r2SCAN gives HgAlSbSe (R3m) a cell volume V (hexagonal axes, 12 atoms) of 353.3 Å³ and a volume per atom of 29.44 Å³.
PBEsol gives Mg3CdHfO6 (R3m) a cell volume V (hexagonal axes) of 432.7 Å³, a number of formula units Z of 3 and a volume per atom of 13.11 Å³.
LDA gives Sc3Cu2Zn (P4/mmm) a cell volume V of 98.50 Å³, a number of formula units Z of 1 and a volume per atom of 16.42 Å³.
r2SCAN gives Ta$_{2}$WRu$_{4}$Co (C2/m) a cell volume V of 232.3 Å³ and a number of atoms in the cell of 16.